Li4CuNBr2 in Immm; PBEsol; volume of the unit cell (16 atoms): 269.7 Å³
BaAgN in C2/c; PBEsol; volume of the unit cell: 790.5 Å³; number of atoms in the cell: 36